Computed values

YScAlN3 [Imm2]
functional: PBEsol
unit cell volume (12 atoms): 138.0 Å³

MgGa₂GeN₄ [I4̄2m]
functional: r²SCAN
volume of the unit cell (Z = 2): 185.1 Å³